Computed values

- orthorhombic LiAl3GeSb2 (Imm2): HSEsol unit cell volume 335.4 Å³, number of atoms in the cell 14
- tetragonal Zn2TeSe (P-4m2): r2SCAN+rVV10 conventional cell volume 100.8 Å³, number of formula units Z 1
- Ba2Ti2SnO8 (C2/m): r2SCAN+rVV10 conventional cell volume (26 atoms) 389.0 Å³, volume per atom 14.96 Å³
- tetragonal KHCl2 (I4/mcm): LAK volume of the conventional unit cell 361.1 Å³, number of formula units Z 4, volume per atom 22.57 Å³
- TiRhCuSn (F-43m): DFT-r2SCAN cell volume 246.2 Å³, number of formula units Z 4
- tetragonal Ba2Sb (P4/nmm): DFT-r2SCAN unit-cell volume 260.9 Å³, number of atoms in the cell 6, volume per atom 43.48 Å³
- rhombohedral NaNbO2 (R3m): vdW-DF3-opt2 cell volume (hexagonal axes) 132.7 Å³, number of formula units Z 3
- YScSe3 (Cmcm): DFT-r2SCAN cell volume (20 atoms) 473.6 Å³, volume per atom 23.68 Å³